Calculated properties

With r²SCAN, we obtain for orthorhombic Ca-Fe-Al compound CaFeAl₄ (Pmma) (remark: metallic, and in good metals electrons carry most of the heat) a bulk modulus divided by modulus of rigidity of 1.28, a P-wave velocity VP of 6.86 km/s, a transverse speed of sound of 4.24 km/s, an average sound velocity of 4.68 km/s, a Debye temperature TD of 534 K and a glass limit of κ_lat of 1.3 W/(m K).

Calculations on hexagonal NbNi₆Ge (niobium nickel germanide) (P6̄m2) with SevenNet-l3i5 (machine-learned potential) yield a shear modulus (VRH average) of 55.54 GPa, an E_Hill of 152.7 GPa, a C11 of 288.2 GPa, a C12 of 168.3 GPa, a C13 of 151.6 GPa and a C33 of 306.2 GPa.

Calculations on monoclinic Y₂SnS₄ (yttrium tin sulfide) (C2/m) with HSE06 yield a lowest ω_opt(Γ) (< 0 if imaginary) of 26.50 cm^-1.

Calculations on Pm-3m TbMg(100) on I41/amd BaCu2O2(001) with r2SCAN+rVV10 (remark: this method failed a lab check: work of separation) yield a separation work of 3.04 J m-2.

With a dielectric-dependent hybrid + spin-orbit coupling, we obtain for the interface of CaSnO₃ with Sr₀.₅Pb₀.₅Sn₀.₅Ti₀.₅O₃ on Sr₀.₅Pb₀.₅Sn₀.₅Ti₀.₅O₃(001) (remark: this method failed a lab check: barrier for electrons) an Ec(Sr₀.₅Pb₀.₅Sn₀.₅Ti₀.₅O₃) - Ec(CaSnO₃) of 0.474 eV.

With r2SCAN + spin-orbit coupling, we obtain for n-type conduction in orthorhombic CsIOF₄ (Pnma) (remark: The electrons are so heavy that they may hop rather than move in bands, which the calculation assumes) a thermopower at 600 K for a doping level of 1e+18 cm⁻³ of -763 uV/K, a thermopower at 600 K for a doping level of 1e+19 cm⁻³ of -565 uV/K, a thermopower at 600 K for a doping level of 1e+20 cm⁻³ of -366 uV/K and a thermopower at 600 K for a doping level of 1e+21 cm⁻³ of -164 uV/K.

Calculations on cubic Hf-Pd-Cu-In compound HfPdCuIn (F4̄3m) ((110)-plane biaxial strain: +3%) with r²SCAN yield a lowest ω_opt(Γ) (< 0 if imaginary) of 81.25 cm^-1.

Calculations on monoclinic C₇H₁₁N₃O₄ (P2₁) with HSE06 yield a calculated band gap Eg of 5.5 eV.

With HSE06, we obtain for orthorhombic K₄Au₂PBi (Amm2) a length of lattice vector a of 6.650 Å, a length of lattice vector b of 10.34 Å, a lattice parameter c of 7.631 Å, a density of 5.003 g/cm3, an average distance from each atom to its closest neighbor of 2.952 Å and an average nearest-neighbor distance around Bi (CN = 2) of 2.751 Å.

With HSE06+D3, we obtain for tetragonal CSe₂ (P4₂/mnm) (at 3 GPa) a volume change of -30.62 %.

With HSE06, we obtain for a defect pair of F at an interstitial site and a Ga-site vacancy (Fᵢ–V(Ga)) in wurtzite GaN (P6₃mc) (remark: v_Ga–F_i(-4) may not be converged; v_Ga–F_i can rearrange into a lower defect; F_i can rearrange into a lower defect) a binding energy (V(Ga)³⁻ + Fᵢ⁻ -> (V(Ga)-Fᵢ)⁴⁻, positive if bound) of -0.38 eV.

With r²SCAN, we obtain for monoclinic Li₆Ho(BO₃)₃ (P2₁/c) (remark: 4f levels left out) a ΔE_hull of 2 meV atom⁻¹ and a density of 3.43 g/cm3.

With r²SCAN, we obtain for hexagonal TlSc₃N₂ (thallium scandium nitride) (P6₃/mmc) an EFG tensor eigenvalue Vzz for Tl of -71.8 ×10²¹ V/m², an asymmetry parameter η of the Tl EFG tensor of 0.00, an EFG tensor eigenvalue Vzz for N of 0.30 ×10²¹ V/m², an asymmetry parameter η of the N EFG tensor of 0.00, a modulus of the nitrogen nuclear quadrupole coupling e²Qq/h of 0.150 MHz and a highest zero-field quadrupole resonance frequency of the N nuclei of 0.113 MHz.

Calculations on monoclinic Cs₂Cu₂NiF₆ (cesium copper nickel fluoride) (C2/m) with r2SCAN+U yield a total magnetic moment per atom of 0.0 Bohr magnetons per atom.

Calculations on BaSi2O5 (Pnma) with r²SCAN yield an average self-force constant of Ba of 84 N/m, an average self-force constant of Si of 759 N/m and an average self-force constant of O of 340 N/m.

With r2SCAN with HSE06 band edges, we obtain for a Ca-site vacancy (V(Ca)) in ilmenite-type CaSnO₃ an emission bandwidth at 300 K for electron capture by a center of charge -1 of 0.66 eV.